Calculated properties

DFT (PBEsol) run on CaPtAs [P-6m2], on the lattice of LaPtAs finished: resistivity times mean free path, ρλ (in the basal plane) = 12.90 10⁻¹⁶ Ω m², resistivity times mean free path, ρλ (along c) = 18.86 10⁻¹⁶ Ω m²
r2SCAN+rVV10 run on Ba2CuSb3 [Fmmm] finished: energy of formation = -0.82 eV/atom
hybrid DFT (HSE06) run on ZrPdIn [No. 194] finished: elastic Debye temperature = 265.1 K
DFT (r2SCAN) run on Be₃CdTe₄ [No. 215] finished: lowest optical phonon at the zone centre (negative if imaginary) = 65.95 cm⁻¹
DFT (r2SCAN) run on KPO₂F₂(100) [No. 62], a half-occupied layer of F termination above K finished: filled surface states above valence top = 0.39 eV, tensile surface stress averaged over directions = 0.0 N/m
DFT (r2SCAN) run on CaMg₄Au(100) [No. 51], a half-occupied layer of Mg termination above Mg and CaMgAu finished: surface energy = 0.86 J/m2
DFT (r2SCAN) run on Sc6RhIr5 [Cmmm] finished: states at the Fermi level per eV per atom of its element (Sc 3d) = 0.097, states at the Fermi level per eV per atom of its element (Rh 4d) = 0.37, states at the Fermi level per eV per atom of its element (Ir 5d) = 0.22
DFT (r2SCAN) run on MgIn₇ [No. 225] (remark: metallic, and in good metals electrons carry most of the heat) finished: electronic thermal conductivity by Wiedemann Franz at 300 K = 57 W/(m K), bulk over shear modulus = 5.95, longitudinal sound speed = 2.81 km/s, transverse sound speed = 1.04 km/s, mean sound speed = 1.18 km/s, Debye temperature = 120 K, minimum lattice thermal conductivity = 0.32 W/(m K)